Simulation summary

| Compound | Symmetry | Theory | Remark | Result | measured |
|---|---|---|---|---|---|
| Co2Ni3PtSn6 | Pm | DFT-r2SCAN | - | density ρ 9.859 g/cm3; mean distance to the closest neighbouring atom 2.554 angstrom; a-axis lattice constant 6.358 angstrom; b 3.647 angstrom; lattice parameter c 8.735 angstrom; angle β between the conventional lattice vectors a and c 92.41 degrees | - |
| Al5Be3B4 | P-43m, cubic | DFT-r2SCAN | - | density ρ 2.63 g/cm3; ΔE vs. competing phases 109 meV per atom; atomization energy per atom 4.48 eV atom⁻¹; Fermi-level density of states 0.16 per eV per atom | - |
| a-La2O3-HfO2-SiO2-Al2O3 (26.2 mol% La2O3, 26.2 mol% SiO2 and 11.7 mol% Al2O3, balance HfO2) | - | r2SCAN+rVV10 | a learned potential made the glass | density ρ 5.963 g/cm3; Young's modulus E 95.010 GPa; cation coordination number (mean) 5.753; average bond distance 2.180 angstrom; energy of formation -3.549 eV atom⁻¹ | - |
| Mg4GeSe4S | Cm, monoclinic | DFT-PBEsol | - | density ρ 4.283 g/cm3; mean distance to the closest neighbouring atom 2.659 angstrom; a-axis lattice constant 12.13 angstrom; b 5.454 angstrom; lattice parameter c 8.578 angstrom; angle β between the conventional lattice vectors a and c 135.0 degrees | - |
| AlH2P3O10·2H2O | P2/c, monoclinic | r2SCAN+rVV10 | - | density ρ 2.42 g/cm3 | Al(H2PO4)3 (phase not stated): density 2.19 g/cm³ (powder, 298 K) |
| a-In0.65Sn0.35O1.675 | - | r2SCAN+rVV10 | a learned potential made the glass | density ρ 6.73 g/cm3 | - |
| Au2SnCuIn2 | C2 | DFT-PBEsol | - | density ρ 11.22 g/cm3; mean distance to the closest neighbouring atom 2.751 angstrom; a-axis lattice constant 9.659 angstrom; b 5.248 angstrom; lattice parameter c 5.191 angstrom; angle β between the conventional lattice vectors a and c 115.0 degrees | - |
| a-Si0.79Mg0.21OxNy (N/(N+O) = 0.47) | - | r2SCAN+rVV10 | a learned potential made the glass | density ρ 2.779 g/cm3; Young's modulus E 144.695 GPa; cation coordination number (mean) 4.150; average bond distance 1.783 angstrom; energy of formation -2.015 eV atom⁻¹ | - |